{"formula": "Ca2Ru2B2C", "sg": "C2/m", "xc": "r2SCAN", "shear modulus [GPa]": 46.9, "Young's modulus [GPa]": 119, "Poisson ratio": 0.27, "density [g/cm³]": 4.77, "hydrostatic bulk modulus [GPa]": 85.7, "universal anisotropy index": 0.86}
{"formula": "Ti6GaAl", "sg": "P-6m2", "xc": "r2SCAN", "wavelength (dip in reflectance) [nm]": 410, "reflectance (dip in reflectance) [%]": 52}